Calculated properties

Formula, Space group, Functional, Result
Ba6PdAgAu2, "R3, rhombohedral", r2SCAN, conventional cell volume (hexagonal axes) 1315 Å³; number of formula units Z 3
Zr3Ti3Ir2, "R32, rhombohedral", r2SCAN, volume of the unit cell (hexagonal axes) 426.3 Å³; number of formula units Z 3; volume per atom 17.76 Å³
TiMo3SSe7, "Pm, monoclinic", vdW-DF2, unit cell volume (12 atoms) 280.0 Å³; volume per atom 23.33 Å³
MgNiSi, "Pnma, orthorhombic", PBEsol, cell volume V (Z = 4) 167.7 Å³
molybdenum trichloride, "R-3c, rhombohedral", r2SCAN+U+rVV10, cell volume (hexagonal axes) 540.5 Å³; number of formula units Z 6
ScAl2InO6, "R3, rhombohedral", PBEsol, "unit cell volume (hexagonal axes, 30 atoms) 299.3 Å³"
Cs2RbTaS4, P212121, HSE06, volume of the conventional unit cell (Z = 4) 1151 Å³; volume per atom 35.97 Å³
SnHg2STe2, "P3m1, trigonal", vdW-DF-cx, volume of the unit cell 192.1 Å³; number of atoms in the cell 6
TaPd2, Cmcm, SOGGA, conventional cell volume 184.2 Å³; number of formula units Z 4; volume per atom 15.35 Å³
ScBN2, "P2/m, monoclinic", PET-OMat-S (machine-learned potential), cell volume (12 atoms) 125.6 Å³; volume per atom 10.47 Å³
SrCaPt3Cu, "R3m, rhombohedral", PBEsol, unit cell volume (hexagonal axes) 329.7 Å³; number of formula units Z 3; volume per atom 18.32 Å³
four-layer Aurivillius strontium bismuth titanate, "Cmc21, orthorhombic", r2SCAN+rVV10, unit-cell volume 1204 Å³; number of formula units Z 4; volume per atom 12.54 Å³
GaScO3, "R3c, rhombohedral", MACE-MPA-0 (machine-learned potential), volume of the unit cell (hexagonal axes) 328.6 Å³; number of atoms in the cell 30
Cu3Au-type PtNi3, -, r2SCAN, unit cell volume 47.59 Å³; number of atoms in the cell 4
PbSnS2, "Pmn21, orthorhombic", r2SCAN+rVV10, volume of the conventional unit cell (Z = 2) 203.0 Å³; volume per atom 25.37 Å³
ordered AlSe0.625S0.375, "P3m1, trigonal", r2SCAN+D3(BJ), volume of the conventional unit cell (16 atoms) 379.2 Å³
Zr2S, "P63/mmc, hexagonal", HSE06, unit cell volume (Z = 2) 120.8 Å³
GaAl4P5, Imm2, N12, conventional cell volume 395.2 Å³; number of atoms in the cell 20
Li4TeO5, "I4/m, tetragonal", r2SCANh, cell volume 181.4 Å³; number of atoms in the cell 20
NbTi2Te6, "C2/m, monoclinic", rVV10, cell volume V 516.0 Å³; number of atoms in the cell 18
(AsCl3)(BrCl), P1, r2SCAN+D4, unit cell volume (Z = 1) 191.6 Å³; volume per atom 31.94 Å³
TlCrSn2Se6, "C2/m, monoclinic", r2SCAN+rVV10, volume of the unit cell (Z = 2) 571.8 Å³
Zn2In3, "P63/mmc, hexagonal", r2SCAN, cell volume V (Z = 2) 224.6 Å³
LiHgInF6, "P42nm, tetragonal", r2SCAN, volume of the conventional unit cell 246.4 Å³; number of atoms in the cell 18
Sr2Ni2Sn2N, "C2/m, monoclinic", SevenNet-l3i5 (machine-learned potential), volume of the unit cell 303.0 Å³; number of atoms in the cell 14
NiAs-type cobalt(II) sulfide, "P63/mmc, hexagonal", SevenNet-0 (machine-learned potential), cell volume V (Z = 2) 50.03 Å³; volume per atom 12.51 Å³
La4SnS3, I4/mmm, PBEsol, cell volume (Z = 2) 431.5 Å³
IrAl3, "P63/mmc, hexagonal", r2SCAN-L, conventional cell volume (8 atoms) 122.2 Å³
niobium arsenide, "I41md, tetragonal", PW91, volume of the conventional unit cell 141.7 Å³; number of atoms in the cell 8
K2LiAlH6, Fm-3m, HSE06, unit-cell volume 472.0 Å³; number of atoms in the cell 40; volume per atom 11.80 Å³
beta-oxygen, "R-3m, rhombohedral", r2SCAN+rVV10, unit cell volume (hexagonal axes) 93.23 Å³; number of atoms in the cell 6
Al3GaB8, "Fmmm, orthorhombic", PET-OMAD-S (machine-learned potential), cell volume 419.0 Å³; number of formula units Z 4